Within r2SCAN, PdAgZnAl (F-43m) is found to have an average DOS within approximately ±0.4 eV of the Fermi level of 0.264 states/eV per atom.